Computed values

| Formula | Symmetry | Method | Result |
|---|---|---|---|
| tetragonal Cu$_{2}$ZnO$_{4}$ | I4$_{1}$/amd | CHGNet 0.3.0 (machine-learned potential) | unit cell volume (Z = 4) 320.1 Å³ |
| cubic CdSc$_{3}$N | Pm$\bar{3}$m | r²SCAN | unit cell volume 88.39 Å³; number of formula units Z 1; volume per atom 17.68 Å³ |
| rhombohedral Sc$_{2}$MgC | R$\bar{3}$m | r²SCAN | unit cell volume (hexagonal axes, 24 atoms) 470.6 Å³ |
| RbSbV2O6 | I-42m | r²SCAN | unit cell volume 228.0 Å³; number of formula units Z 2 |